Calculated properties

C7H4BrF2NO in P212121 was studied in r2SCAN+rVV10, where its mean C Bader volume equals 9.1 Å^3, its mean H Bader volume equals 5.0 Å^3, its mean O Bader volume equals 17.1 Å^3, its mean N Bader volume equals 13.4 Å^3, its mean Br Bader volume equals 35.7 Å^3 and its mean F Bader volume equals 15.3 Å^3.
RhIrZn2 in Fm-3m was studied in r2SCAN, where its mean Rh Bader volume equals 15.6 Å^3, its mean Ir Bader volume equals 18.2 Å^3 and its mean Zn Bader volume equals 9.9 Å^3.